CaAgAu [C2/m] by DFT-r2SCAN => wavelength (dip in reflectance) 740 nm, reflectance (dip in reflectance) 52 %
Ca2AgAu4Sn3 [P-4m2] by DFT-r2SCAN => interband ε2 (3 eV) 9.5, interband ε2 (5 eV) 5.5
MgTiO3(01-12) covered by SiO2(101) (P41212), coincidence cell 3 by r²SCAN+rVV10 => shortest distance across 1.62 Å
PtGe2 (platinum digermanide) [Fm-3m], (211) surface by DFT-r2SCAN => work function 4.57 eV
LaPt2In5 [Immm] by DFT-r2SCAN => width of hyperbolic range 0.00 eV, mean interband ε2 from 800 to 2500 nm 33
Mg6Ni [P-1] by DFT-r2SCAN => resistivity times mean free path along worst axis 19.1 ×10⁻¹⁶ Ω m²
G-phase Ti6Ni7Al16 by PBEsol+DMFT at 600 K with a fixed double counting => magnetic ions' share of the states at the poorer edge of the gap by DMFT, taken as 0 if there is no gap or a wide band sets it 0.00 %
amorphous CH (atomic ratio C:H = 51:49, 2.168 g/cc) by r²SCAN+rVV10 (remark: a learned potential made the glass; the glass is under strong stress) => harmonic heat capacity (500 K) 1.71 J/(g K), harmonic heat capacity (600 K) 2.01 J/(g K)
CrNiPd2 [P4/mmm] by DFT-r2SCAN => log moment slope with log volume 1.03, hydrostatic bulk modulus 163 GPa
Bi3Se4Br [C2/m], at 300 K by r²SCAN+rVV10 => lattice thermal conductivity (a) 0.54 W/(m K), lattice thermal conductivity (b) 1.4 W/(m K), lattice thermal conductivity (c) 0.65 W/(m K)
cubic cadmium peroxide [Pa-3], -3.6% biaxial strain in the (110) plane, other dimensions held by DFT-r2SCAN (remark: without LO-TO splitting) => top optical phonon 919 cm-1
Zn2Si2AsP3 [C2] by Boltzmann equation in r²SCAN => share of the lattice thermal conductivity that is tunnelling between modes at 300 K by the Boltzmann equation in r2SCAN 0.35 %, ratio of the best direction's lattice thermal conductivity to the worst's at 300 K by the Boltzmann equation in r2SCAN 1.22, lattice thermal conductivity in its worst direction at 300 K by the Boltzmann equation in r2SCAN 20.58 W/(m K), mean width of the phonons, as a share of their frequency, at 300 K by the Boltzmann equation in r2SCAN 0.71 %, mean lattice thermal conductivity at 300 K by the Boltzmann equation in r2SCAN 23.13 W/(m K), mean lattice thermal conductivity in r2SCAN at 300 K in grains of 20 nm 3 W/(m K)
RhPtZnGa [F-43m] by DFT-r2SCAN => interband ε2 (3 eV) 10, interband ε2 (5 eV) 5.5
VCrSi4 [C2/m] by DFT-r2SCAN => nearest neighbours (Cr–Si) 2.49 Å, nearest neighbours (Si–Si) 2.49 Å, nearest neighbours (V–Si) 2.53 Å
monoclinic gallia, aluminum on the gallium site next to a lithium interstitial (Al_Ga–Li_i) by DFT-HSE06 (remark: shallow levels aren't counted) => only stable charge 1 e
C6H7N3O [C2/c] by r²SCAN+rVV10 => nearest neighbours (H–N) 1.02 Å, nearest neighbours (C–H) 1.08 Å, nearest neighbours (C–O) 1.24 Å, nearest neighbours (C–N) 1.34 Å
Ca2Ni3AuGe4 [P-4m2] by DFT-r2SCAN => mean Bader basin volume (Ca) 13.2 Å³, mean Bader basin volume (Ni) 15.4 Å³, mean Bader basin volume (Au) 22.8 Å³, mean Bader basin volume (Ge) 18.7 Å³
CaBr2·2H2O [C2/m] by r²SCAN+rVV10 => mean electron mass 0.40 m_e
AgSnO(AsO4) [C2/c] by DFT-r2SCAN => electron Frohlich coupling 1.61, electron polaron binding 82 meV, electron polaron mass 0.43 m_e, hole Frohlich coupling 5.26, hole polaron binding 281 meV, hole polaron mass 16 m_e
CuNb3Se6 [P63/mcm] by DFT-r2SCAN => shear modulus 37.0 GPa, Young's modulus 94.3 GPa, Poisson ratio 0.28, density 6.62 g/cm³, hydrostatic bulk modulus 66.5 GPa, universal anisotropy index 0.88
MgCoGa [P4/nmm] by PBEsol+DMFT => largest lasting moment of a d shell in the paramagnet 0.112 μB, largest instantaneous moment of a d shell 1.362 μB, mass enhancement of the quasiparticles 1.272
amorphous Si75La25 oxynitride with 67% N by r²SCAN+rVV10 (remark: a learned potential made the glass) => Cahill-Pohl minimum thermal conductivity at 300 K 1.2 W/(m K), Cahill-Pohl minimum thermal conductivity at high temperature 1.4 W/(m K), longitudinal speed of sound 6.73 km/s, transverse speed of sound 3.73 km/s
AcAg(SeO4)2 [P-1] by DFT-r2SCAN => field gradient Vzz (Ag) 4.20 ×10²¹ V/m², field gradient's asymmetry (Ag) 0.91, field gradient Vzz (Ac) -7.25 ×10²¹ V/m², field gradient's asymmetry (Ac) 0.64
CsHf3Ta2B12 [Pbcm] by DFT-r2SCAN => surface energy of the lowest termination of the easiest face 0.10 J/m²
CaSnO3 (calcium tin oxide) [Cmcm], +1% uniaxial strain along [100] by r²SCAN+D3(BJ)-ATM => lowest optical phonon at the zone centre (negative if imaginary) 89.59 cm⁻¹, mean electronic relative permittivity 3.932, long-wavelength refractive index (mean over directions) 1.983
C3H3BrN2Se3 [P21/m] by rVV10 => energy of formation 0.22 eV/atom
Bi2O3 [P31c], -3.6% biaxial strain in the (0001) plane, other dimensions held by DFT-PBEsol => energy relative to the unstrained cell 21.40 meV/atom, mean in-plane stress, positive in tension -6.960 GPa
amorphous zirconium-silicon-oxygen (16.7 at.% Zr, 16.7 at.% Si and 66.7 at.% O), chlorine on the oxygen site (Cl_O), mean over sites by DFT-HSE06 (remark: this method missed its lab check; a learned potential made the glass; only 1 of 6 sites gave a value) => vertical level above valence band (charge 0 to -1) 5.30 eV, vertical level below conduction band (charge 0 to -1) 0.35 eV
zinc-blende SiGe, fluorine interstitial next to an oxygen interstitial (F_i–O_i), an ordered alloy by DFT-HSE06 => metastable transition level above valence band (+1/0) 0.66 eV, metastable transition level below conduction band (+1/0) 0.43 eV, metastable transition level above valence band (0/-1) 0.20 eV, metastable transition level below conduction band (0/-1) 0.90 eV
InAl4As3Sb2 [Imm2] by MACE-MPA-0 (machine-learned potential) => energy of formation -0.28 eV/atom
Cu2P7 [C2/m] by r²SCAN shifted to the HSE06 gap => refractive index at long wavelengths 3.46, electronic permittivity 12.0, refractive index at 589 nm 4.34, birefringence at long wavelengths 0.052, birefringence at 589 nm 0.174, onset of direct absorption at 1 per μm 1.83 eV
Sr3ScIrO6 [R-3c] by DFT-r2SCAN => shear modulus 67.4 GPa, Young's modulus 171 GPa, Poisson ratio 0.27, density 6.58 g/cm³, hydrostatic bulk modulus 125 GPa, universal anisotropy index 0.24